First-principles data

Calculations on DyAlCO (P63mc) (gap: own, wavelength: 589, thickness: 500) with r2SCAN with independent particles and r2SCAN+rVV10's gap, at 589 nm (remark: 4f levels left out) yield a refractive index n at 589 nm (below the direct band gap) of 2.97 and a double refraction at 589 nm (if that is longer than the direct-gap wavelength) of 0.386.